lithium magnesium aluminum oxide LiMg6AlO8 (Fm-3m, cubic), (110) surface
functional: r2SCAN+rVV10
surface energy σ: 2.58 J/m2

cerium cobalt antimonide CeCoSb2 (P4/nmm, tetragonal), (101) surface, 11.8 Å slab
functional: SevenNet-0 (machine-learned potential)
surface energy σ: 0.59 J/m2

chalcopyrite MgGeSb2, (001) surface
functional: r2SCAN+rVV10
remark: may be polar
surface energy σ: 0.75 J/m2

yttrium cobalt telluride Y3CoTe (P2_1/m, monoclinic), (010) surface, 3.9 Å slab
functional: HISS+SOC
remark: doubtful: it includes the strain energy of another functional's geometry
surface energy σ: 0.99 J/m2

La8Ag7AuO16 (P-1), (11-3) surface
functional: r2SCAN
surface energy σ: 0.57 J/m2

CuGeAsSe (R3m), (11-20) surface, 7.9 Å film
functional: PET-OMat-S (machine-learned potential)
surface energy σ: 0.46 J/m2

magnesium beryllium selenide MgBeSe2 (P3m1, trigonal), (11-20) surface, 7.8 Å slab
functional: PBEsol+D3(BJ)
remark: doubtful: it includes the strain energy of another functional's geometry
surface energy σ: 0.68 J/m2

vanadium molybdenum carbide V2Mo2C3 (C2/m, monoclinic), (201) surface
functional: r2SCAN
surface energy σ: 2.31 J/m2

Sr8O7(O2) (R-3m), (01-12) surface
functional: r2SCAN
surface energy σ: 0.48 J/m2

yttrium palladium silicide YPd2Si (P6_3/mmc, hexagonal), (10-10) surface, 11.0 Å slab
functional: PET-OMAD-S (machine-learned potential)
surface energy σ: 1.75 J/m2

palladium zinc silicide Pd4ZnSi (Pnma, orthorhombic), (110) surface
functional: RPBE
surface energy σ: 1.14 J/m2

skutterudite cobalt triarsenide (Im-3, cubic), (310) surface, non-spin-polarized
functional: r2SCAN+rVV10
remark: may be polar
surface energy σ: 1.53 J/m2

hafnium tantalum niobium carbide HfTa2NbC4 (R3m, rhombohedral), (11-20) surface, 4.8 Å slab
functional: r2SCAN
surface energy σ: 3.68 J/m2

Ag4FeIr3(SO4)8 (C2/m, monoclinic), (001) surface
functional: r2SCAN
remark: may be polar
surface energy σ: 0.76 J/m2

palladium zinc selenide Pd5ZnSe (P4/mmm, tetragonal), (101) surface, half a layer of Pd termination above Pd and Pd
functional: r2SCAN
surface energy σ: 1.25 J/m2

potassium magnesium oxide K6MgO4 (P6_3mc, hexagonal), (11-20) surface, K termination above KO
functional: r2SCAN
remark: The ionisation energy lies outside the usual range, so it may be wrong
surface energy σ: 0.35 J/m2